Q: What does HSE06 hybrid DFT give for Mg3Zn11O14 [P3]?
A: The calculated E_g (direct) is 3.04 eV.